Within r2SCAN+rVV10, hexagonal BaO (P63/mmc) is found to have a Pugh ratio (K/G) of 4.76, a longitudinal acoustic velocity of 3.94 km s⁻¹, a shear sound velocity of 1.60 km s⁻¹, an average speed of sound of 1.81 km s⁻¹, a Debye temperature of 185 K and a minimal lattice thermal conductivity (k_min) of 0.47 W m⁻¹ K⁻¹. In the lab, BaO (Fm-3m) shows a Debye temperature of 320 K. In the lab, BaO (rock salt, Fm-3m) shows a longitudinal speed of sound of 4.528 km/s (296 K, adiabatic, Hill average of single-crystal constants, ultrasonic pulse) and a transverse speed of sound of 2.43 km/s (polycrystal).
Within r²SCAN, monoclinic Zr2RuSi2 (C2/m) (remark: metallic, and in good metals electrons carry most of the heat) is found to have a Pugh ratio (K/G) of 1.72, a longitudinal acoustic velocity of 6.71 km s⁻¹, a shear sound velocity of 3.84 km s⁻¹, an average speed of sound of 4.27 km s⁻¹, a Debye temperature of 495 K and a minimal lattice thermal conductivity (k_min) of 1.2 W m⁻¹ K⁻¹.